Calculated properties

Ra3EuTa2O9 (space group P-3m1), 151Eu Mössbauer spectrum | r²SCAN | Eu isomer shift δ (vs. EuF3): -8.6 mm/s | Eu quadrupole coupling constant: -11.33 mm/s | electric field gradient Vzz at Eu: -9.01 ×10²¹ V/m² | (Vxx − Vyy)/Vzz at the Eu site: 0.00